Computed values

Calculations on Ta4CS5 in C2/m with r2SCAN yield a reflectivity for light of wavelength 450 nm of 44 %, a reflectivity for light of wavelength 550 nm of 46 %, a reflectivity for light of wavelength 633 nm of 46 % and a reflectivity for light of wavelength 650 nm of 46 %.

With PBEsol, we obtain for a Sr(Ba) center in Ba2IrPt3Ge4 in P-4m2 (1 in 8) a substitution energy E_sub of -0.23 eV.

Calculations on Ag vacancy in alpha-AgSbS2 in C2/c (site 4e at 0 0.49 0.25, in the growth that favours it most) with r²SCAN with HSE06 band edges yield a formation energy with the Fermi level at midgap of 0.16 eV.

With HSE06, we obtain for Bi6FeTi4O18 in Fmm2 a computed smallest direct gap of 1.18 eV.

With r²SCAN with HSE06 band edges, we obtain for a H(i) center in orthorhombic barium fluoride in Pnma a charge-state transition level (+/-) referenced to the VBM of 5.87 eV and a charge-state transition level (+/-) under the CBM of 3.25 eV.

Calculations on conduction electrons in InGaF4 in C2/c with r²SCAN + SOC yield a maximum PF/τ at 300 K of 9.5 ×10¹⁰ W/(m K² s), a maximum PF/τ at 600 K of 25 ×10¹⁰ W/(m K² s) and a maximum PF/τ at 900 K of 43 ×10¹⁰ W/(m K² s).

Calculations on hexagonal Tb(0001)/cubic GeTe(111) with r²SCAN+rVV10 yield a shortest interfacial contact distance of 2.87 Å and an interface dipole of -0.97 eV.

With r2SCAN, we obtain for Sr2Pd3CuAl4 in P-4m2 a number of electrons in occupied 4d states per Pd atom of 9.4, a mean energy of the filled palladium 4d states measured from the Fermi level of -3.61 eV, a number of electrons in occupied 3d states per Cu atom of 9.8, a mean energy of the filled copper 3d states measured from the Fermi level of -3.35 eV, a number of electrons in occupied 3p states per Al atom of 2.3 and a mean energy of the filled aluminum 3p states measured from the Fermi level of -2.61 eV.

Calculations on C12H12F5NO4Ti in P-1 with r²SCAN+rVV10 yield a number of electrons in occupied 2p states per N atom of 3.4, a barycentre of the filled part of the N 2p band referenced to the valence band edge Ev of -4.73 eV, a number of electrons in occupied 1s states per H atom of 0.7, a barycentre of the filled part of the H 1s band referenced to the valence band edge Ev of -5.31 eV, a number of electrons in occupied 3d states per Ti atom of 2.1 and a barycentre of the filled part of the Ti 3d band referenced to the valence band edge Ev of -3.36 eV.

Calculations on Mg5Pd6Sb in Cmmm with r2SCAN yield a reflectivity for light of wavelength 450 nm of 44 %, a reflectivity for light of wavelength 550 nm of 51 %, a reflectivity for light of wavelength 633 nm of 64 % and a reflectivity for light of wavelength 650 nm of 67 %.

With r2SCAN, we obtain for Y2Pd14B5 in I41/amd a volume-specific absorption cross-section σ_abs/V of a small sphere in H₂O (400–700 nm) of 16 μm²/μm³ and a volume-specific absorption cross-section σ_abs/V of a small sphere in H₂O (700–1350 nm) of 5.2 μm²/μm³.

With r²SCAN+rVV10, we obtain for Ba3In2SnBi6 in P-3m1 an ωp of 4.10 eV, a Fermi velocity vF (rms) of 7.98 ×10⁵ m/s, an electrical resistivity times electron MFP of 24.3 ×10⁻¹⁶ Ω m², a plasma frequency along the direction where it is lowest of 2.25 eV, a largest principal plasma frequency of 4.77 eV and a resistivity–mean free path product along the best axis of 18.6 ×10⁻¹⁶ Ω m².